First-principles data

| Formula | Symmetry | Method | Result |
|---|---|---|---|
| CaB6 | Pm-3m, #221 | PBE | volume of the conventional unit cell (Z = 1) 71.39 Å³; volume per atom 10.20 Å³ |
| Ni12Ga4B | P4/mmm, #123 | PBEsol | unit-cell volume (Z = 1) 183.6 Å³; volume per atom 10.80 Å³ |
| MnPd4Al5 | P4/mmm, #123 | PET-OMat-S (machine-learned potential) | cell volume V 142.8 Å³; number of atoms in the cell 10 |
| Ba23ZnSb8(BO3)8 | P3m1, #156 | HSEsol | volume of the unit cell (64 atoms) 1532 Å³ |
| Na2CuAs | Cmcm | PBEsol | volume of the conventional unit cell (Z = 4) 328.2 Å³ |
| Be3Ti4N6 | P-6m2, #187 | r2SCAN | unit cell volume 110.8 Å³; number of formula units Z 1 |
| Rb6SnI8 | R-3, #148 | r2SCAN+rVV10 | unit cell volume (hexagonal axes, Z = 3) 2079 Å³; volume per atom 46.20 Å³ |
| GdBiSe3 | R3m, #160 | r2SCAN+rVV10 | unit cell volume (hexagonal axes, Z = 3) 435.0 Å³; volume per atom 29.00 Å³ |
| Mo2WH3 | Cmcm, #63 | r2SCAN-L | cell volume 211.5 Å³; number of formula units Z 4 |
| AuSn5As4 | I4/mmm, #139 | r2SCAN | unit cell volume 473.2 Å³; number of atoms in the cell 20 |
| Ba2Si | Pnma | LDA | unit cell volume (Z = 4) 417.9 Å³ |
| NiVO4 | C2/c, #15 | PBEsol | unit cell volume 262.3 Å³; number of atoms in the cell 24 |
| CaAgAu3P2 | Amm2, #38 | PBEsol | volume of the conventional unit cell (28 atoms) 515.4 Å³; volume per atom 18.41 Å³ |
| Mg2Cd4SeSTe4 | C2, #5 | PBEsol | unit-cell volume (Z = 2) 662.2 Å³ |
| MgMn3SSe3 | P3m1, #156 | PBEsol | cell volume V 193.6 Å³; number of formula units Z 1 |
| NiPd3 | Pm-3m | PBE | unit-cell volume (4 atoms) 57.34 Å³ |